Simulation summary

| crystal | symmetry | theory | result |
|---|---|---|---|
| NbSeBr | No. 186 | optB86b-vdW | volume of the unit cell 133.4 Å³; number of atoms in the cell 6 |
| sodium hexafluoroplatinate | No. 164 | PET-MAD-S 1.6 (machine-learned potential) | unit cell volume 111.3 Å³; number of atoms in the cell 9; volume per atom 12.37 Å³ |